{"formula": "Na2AcScSe4", "sg": "P2/m", "xc": "mTASK", "directional harmonic mean hole mass ⟨1/m_h*⟩⁻¹ [m_e]": 0.651}
{"formula": "delafossite ScAgO2", "xc": "r2SCAN+D3(BJ)", "directional harmonic mean hole mass ⟨1/m_h*⟩⁻¹ [m_e]": 0.707}
{"formula": "C14H14Cl2HgN2O", "sg": "P-1", "xc": "rVV10", "remark": "doubtful", "directional harmonic mean hole mass ⟨1/m_h*⟩⁻¹ [m_e]": 2.803}
{"formula": "MoCdSr2O6", "sg": "I4/m", "xc": "PBEsol", "remark": "doubtful", "directional harmonic mean hole mass ⟨1/m_h*⟩⁻¹ [m_e]": 3.433}
{"formula": "CdH12TeO9", "sg": "R3", "case": "at 3 GPa", "xc": "PBEsol", "remark": "doubtful", "directional harmonic mean hole mass ⟨1/m_h*⟩⁻¹ [m_e]": 4.874}
{"formula": "Li2MgGeS4", "sg": "I-42m", "xc": "r2SCAN-L", "remark": "doubtful", "directional harmonic mean hole mass ⟨1/m_h*⟩⁻¹ [m_e]": 1.668}
{"formula": "AlLaF6", "sg": "Fm-3m", "xc": "r2SCAN+D3(BJ)", "remark": "doubtful", "directional harmonic mean hole mass ⟨1/m_h*⟩⁻¹ [m_e]": 5.817}
{"formula": "InAl2P2Sb", "sg": "I-4m2", "xc": "PBEsol", "directional harmonic mean hole mass ⟨1/m_h*⟩⁻¹ [m_e]": 0.207, "Voigt–Reuss–Hill shear modulus [GPa]": 34.81, "VRH Young's modulus [GPa]": 89.07, "elastic stiffness coefficient c11 [GPa]": 121.8, "elastic stiffness coefficient c12 [GPa]": 28.96}
{"formula": "strontium zinc oxide (SrZnO2)", "sg": "R-3m", "xc": "PBEsol", "directional harmonic mean hole mass ⟨1/m_h*⟩⁻¹ [m_e]": 1.323, "Voigt–Reuss–Hill shear modulus [GPa]": 14.61, "VRH Young's modulus [GPa]": 40.77, "elastic stiffness coefficient c11 [GPa]": 84.12, "elastic stiffness coefficient c12 [GPa]": 35.22}
{"formula": "Sn2CdPbS4", "sg": "C2/m", "xc": "MS-PBEl", "directional harmonic mean hole mass ⟨1/m_h*⟩⁻¹ [m_e]": 0.224}
{"formula": "SnGeSSe", "sg": "Pm", "xc": "HLE16", "directional harmonic mean hole mass ⟨1/m_h*⟩⁻¹ [m_e]": 0.849}
{"formula": "Bi4Te3S3", "sg": "Cm", "xc": "LDA", "directional harmonic mean hole mass ⟨1/m_h*⟩⁻¹ [m_e]": 0.217}